First-principles data

Cs₂PbSnBr₅Cl (space group Amm2) was studied in GGA-PBE, where its unit-cell volume equals 836.4 Å³ and its number of formula units Z equals 2.
Co3CrSe4 (space group P-43m) was studied in r²SCAN, where its cell volume (8 atoms) equals 166.8 Å³ and its volume per atom equals 20.85 Å³.